First-principles data

Formula & Space group & Functional & Result \\
\hline
Ca3Ga2N4 & C2/c & DFT (r2SCAN) & strongest Raman line 576 cm-1; strongest Raman line percent of area 20; strongest Raman line efficiency 110 ×10⁻⁹ per cm per sr; total Raman efficiency 560 ×10⁻⁹ per cm per sr; mean electronic permittivity 5.68 \\
IrSrO3 & R-3c, No. 167 & DFT (r2SCAN) & quadrupole coupling size (O) 8.23 MHz; highest NQR line (O) 2.47 MHz \\